At the PET-MAD-S 1.6 (machine-learned potential) level, TaVCSn in Pmm2 shows a volume of the unit cell (Z = 1) of 69.41 Å³.

According to r2SCAN meta-GGA, Ba3V4O13 in No. 15 has a unit-cell volume (Z = 4) of 1350 Å³.

According to r2SCAN+rVV10, Pd3AuNb2Te12 in No. 12 has a cell volume V of 967.0 Å³ and a number of formula units Z of 2.

According to PBE0, CdMgSeTe in No. 160 has a cell volume (hexagonal axes) of 368.9 Å³, a number of formula units Z of 3 and a volume per atom of 30.75 Å³.

At the r2SCAN+U+rVV10 level, Mn3In2Br8 in No. 12 shows a unit cell volume of 814.8 Å³ and a number of atoms in the cell of 26.

At the GGA-PBEsol level, La2HfN2S2 in No. 139 shows a unit cell volume of 256.7 Å³ and a number of atoms in the cell of 14.

According to B1WC, silver aluminum sulfide (AgAlS2) in No. 40 has a cell volume (32 atoms) of 664.8 Å³.

At the r2SCAN meta-GGA level, LiSrZnF6 in No. 149 shows a volume of the unit cell of 119.5 Å³ and a number of formula units Z of 1.

According to SevenNet-l3i5 (machine-learned potential), BaB2GeO6 in No. 148 has a volume of the unit cell (hexagonal axes, Z = 3) of 364.2 Å³.

According to HSE06 hybrid DFT, alpha-cristobalite beryllium fluoride has a cell volume V of 156.8 Å³ and a number of formula units Z of 4.

At the r2SCAN meta-GGA level, Ag4USe5 in No. 87 shows a unit-cell volume of 446.8 Å³ and a number of formula units Z of 2.

At the r2SCAN meta-GGA level, Y2ScAu2 in No. 127 shows a unit cell volume of 240.2 Å³ and a number of formula units Z of 2.

According to PET-OMat-S (machine-learned potential), MgZn5Se3Te3 in No. 156 has a unit-cell volume (12 atoms) of 326.6 Å³.

At the r2SCAN meta-GGA level, Y6AgIn in I4/mmm shows a cell volume V (16 atoms) of 469.8 Å³.

At the r2SCAN+U level, Cu3O4 in P21/c shows a unit-cell volume of 152.5 Å³ and a number of atoms in the cell of 14.

According to r2SCAN meta-GGA, vanadium (V) in No. 229 has a conventional cell volume (2 atoms) of 26.60 Å³ and a volume per atom of 13.30 Å³.